DFT results

Q: What does r²SCAN+rVV10 give for hexagonal SnMn3?
A: The volume of the unit cell (8 atoms) is 129.4 Å³ and the volume per atom is 16.17 Å³.

Task: estimate the PBE+D3(BJ) result for 6R-tantalum(IV) selenide.
Answer: volume of the unit cell (hexagonal axes) 377.0 Å³ and number of atoms in the cell 18

Q: What does DFT-r2SCAN give for tetragonal ZnNi15Co4 [P4/mmm, #123]?
A: The volume of the unit cell (Z = 1) is 213.8 Å³.

Q: What does DFT-r2SCAN give for La3Mo2N6 [I4/mmm]?
A: The volume of the unit cell is 320.1 Å³ and the number of formula units Z is 2.

Task: estimate the GFN1-xTB (tight binding) result for orthorhombic Ni3RuSi8 [Cmmm, #65].
Answer: volume of the unit cell (Z = 2) 364.8 Å³

Q: What does vdW-DF3-opt1 give for hexagonal MoCdN2 [P63mc, #186]?
A: The volume of the unit cell is 95.33 Å³ and the number of formula units Z is 2.

Task: estimate the DFT-PBEsol result for rhombohedral ordered SnTe0.25Se0.25S1.5 [R3m, #160].
Answer: volume of the unit cell (hexagonal axes) 891.3 Å³ and number of atoms in the cell 36

Q: What does PET-MAD-S 1.6+D3(BJ) (machine-learned potential) give for tetragonal TaAs (tantalum monoarsenide) [I41md, #109]?
A: The volume of the unit cell is 136.2 Å³ and the number of formula units Z is 4.

Task: estimate the r²SCANh result for Bi2Te4O11 [C2/c].
Answer: volume of the unit cell 1057 Å³ and number of atoms in the cell 68

Q: What does DFT-r2SCAN give for orthorhombic CuSiAsTe [Pmn21, #31]?
A: The volume of the unit cell is 184.8 Å³, the number of formula units Z is 2 and the volume per atom is 23.10 Å³.

Task: estimate the DFT (LDA) result for trigonal InCuAg [P3m1, #156].
Answer: volume of the unit cell (Z = 1) 49.91 Å³ and volume per atom 16.64 Å³

Q: What does DFT-r2SCAN give for monoclinic V2Na4O7 [C2/m, #12]?
A: The volume of the unit cell is 363.7 Å³ and the number of atoms in the cell is 26.

Q: What does DFT-HSE06 give for rhombohedral Zr6CSn [R-3, #148]?
A: The volume of the unit cell (hexagonal axes, 24 atoms) is 503.0 Å³.

Task: estimate the r²SCAN+D3(BJ) result for GeS2 [Ibam].
Answer: volume of the unit cell (Z = 4) 308.0 Å³ and volume per atom 25.67 Å³

Task: estimate the HSE12s result for orthorhombic ZnNiPdCa2 [Imm2, #44].
Answer: volume of the unit cell 207.4 Å³, number of formula units Z 2 and volume per atom 20.74 Å³

Task: estimate the vdW-DF2 result for Cs2CO3 [P21/c].
Answer: volume of the unit cell 536.2 Å³ and number of formula units Z 4